First-principles data

According to WC, RhCu (P4/mmm) has a density of states within about 0.4 eV of the Fermi level of 1.442 states/eV per atom.
According to DFT (PBEsol), Ga2SbN (P-4m2) has a density of states within about 0.4 eV of the Fermi level of 0.419 states/eV per atom and a highest zone-centre vibration of the computed cell of 461.1 cm⁻¹.
According to r2SCAN meta-GGA, ordered Sn0.125Si0.375Ge0.5 (R3m) has a density of states within about 0.4 eV of the Fermi level of 0.054 states/eV per atom.
At the DFT (PBE) level, Mo6SbS8 (R-3) shows a density of states within about 0.4 eV of the Fermi level of 0.386 states/eV per atom.
According to DFT (PBEsol), V2HfB6 (R-3m) has a density of states within about 0.4 eV of the Fermi level of 0.397 states/eV per atom, a shear modulus (Hill average) of 232.5 GPa, a Young's modulus (Hill average) of 545.8 GPa, a highest zone-centre vibration of the computed cell of 940.9 cm⁻¹, an energy of mixing from HfB2 and VB2 in the P6/mmm structure of 79.02 meV/atom and a Poisson's ratio (Hill average) of 0.174.
At the vdW-DF-cx level, BiRuAl2O6 (R3) (remark: doubtful) shows a density of states within about 0.4 eV of the Fermi level of 0.363 states/eV per atom and a spin polarisation near the Fermi level of -68.59 %.
According to rev-vdW-DF2, HfPtSe4 (P-3m1) has a density of states within about 0.4 eV of the Fermi level of 0.143 states/eV per atom.
According to LDA (VWN), ordered WGe0.5Si1.5 (C2/m) (+1.5% uniaxial strain along [100]) has a density of states within about 0.4 eV of the Fermi level of 0.180 states/eV per atom.
At the DFT (PBE) level, chlorine at the sulfur position (site 2 of 8) in MoWTa2S8 (P1) (1 in 16) shows a density of states within about 0.4 eV of the Fermi level of 0.334 states/eV per atom.
According to PW91, body-centered cubic Li (started as bcc) has a density of states within about 0.4 eV of the Fermi level of 0.482 states/eV per atom, a shear modulus (Hill average) of 4.33 GPa, a Young's modulus (Hill average) of 11.77 GPa, an elastic constant C11 of 14.87 GPa, an elastic constant C12 of 13.32 GPa and an elastic constant C44 of 11.00 GPa. When Li (Im-3m) is measured, the shear modulus is 4.23 GPa (bcc), the Young's modulus is 11.7 GPa (bcc), the C11 is 13.42 GPa (bcc, single crystal, 298 K), the C12 is 11.44 GPa (bcc, single crystal, 298 K) and the C44 is 8.8 GPa (300 K).
At the DFT (PBE) level, Zn6AuNi5 (Pmmm) (+1% biaxial strain in the (100) plane) shows a density of states within about 0.4 eV of the Fermi level of 0.382 states/eV per atom, an energy relative to the unstrained cell of 1.170 meV/atom and a mean in-plane stress, positive in tension of 1.121 GPa.
According to DFT (PBE), tungsten at the hafnium position in TiZrHfN3 (P3m1) (1 in 4) has a density of states within about 0.4 eV of the Fermi level of 0.380 states/eV per atom.
According to DFT (PBE), Hf3W4Si5 (Cm) (+0.75% biaxial strain in the (001) plane) has a density of states within about 0.4 eV of the Fermi level of 0.509 states/eV per atom, an energy relative to the unstrained cell of 1.591 meV/atom and a mean in-plane stress, positive in tension of 1.953 GPa.
According to DFT (PBE), GaIn3N2As2 (Pm) has a density of states within about 0.4 eV of the Fermi level of 0.145 states/eV per atom and an energy of mixing from In2NAs and Ga2NAs in the Pmn21 structure of 46.08 meV/atom.
According to r2SCAN+D3(BJ)-ATM+SOC, Bi2Te (P-3m1) (on the lattice of Bi2Se) has a density of states within about 0.4 eV of the Fermi level of 0.366 states/eV per atom.
At the r2SCAN meta-GGA level, Pd2BaAs2 (Fmmm) shows a density of states within about 0.4 eV of the Fermi level of 0.454 states/eV per atom.